Calculations on Cs1 F4 Ga1 (P4/mmm) with DFT (r2SCAN) yield a volume of the unit cell (6 atoms) of 97.14 Å³. Calculations on WB2O6 (Cm) with r²SCAN+rVV10 yield a unit cell volume of 263.5 Å³ and a number of formula units Z of 2. Calculations on C3 Ge1 Si6 (R3m) with DFT-PBEsol yield a volume of the conventional unit cell (hexagonal axes) of 414.8 Å³ and a number of atoms in the cell of 30. Calculations on Ca1 Cd1 Co5 Zn5 (P3m1) with DFT-PBEsol yield a unit cell volume of 171.6 Å³ and a number of formula units Z of 1. With DFT-PBEsol, we obtain for ordered Hf0.25Ti0.75O2 (Cm) a unit cell volume of 287.2 Å³, a number of atoms in the cell of 24 and a volume per atom of 11.97 Å³. With DFT (r2SCAN), we obtain for Sc4SiPTe2 (P2/m) a unit cell volume (Z = 1) of 180.1 Å³ and a volume per atom of 22.51 Å³. With DFT (r2SCAN), we obtain for cubic Na3SbSe4 (I-43m) a volume of the unit cell (Z = 2) of 420.0 Å³ and a volume per atom of 26.25 Å³. Calculations on C6 Cr23 (Fm-3m) with PBE0 yield a cell volume of 1392 Å³, a number of formula units Z of 4 and a volume per atom of 12.00 Å³. Calculations on Al1 Ru4 Ti5 (P4/mmm) with DFT (r2SCAN) yield a unit cell volume of 147.0 Å³ and a number of atoms in the cell of 10. With DFT (r2SCAN), we obtain for fcc Cu a unit cell volume of 45.91 Å³ and a number of atoms in the cell of 4. Calculations on Os7 W6 (R-3m) with DFT-PBEsol yield a volume of the unit cell (hexagonal axes) of 591.5 Å³, a number of atoms in the cell of 39 and a volume per atom of 15.17 Å³. With MACE-MPA-0 (machine-learned potential), we obtain for In3 La1 Mg1 Pt1 (Pmma) a conventional cell volume (Z = 2) of 285.0 Å³.